Simulation summary

* zircon-type ZrSiO4 (I41/amd), manganese interstitial migration, 3+ charge state, unpaired electrons: 4: r2SCAN meta-GGA energy barrier for migration along [0 0 1] 0.71 eV, upper bound for the barrier height of long-range 3-D migration 1.74 eV
* corundum Al2O3, potassium interstitial migration, 1+ charge state: HSE06 hybrid DFT (remark: this method missed its lab check) migration energy within the (0 0 1) plane 2.81 eV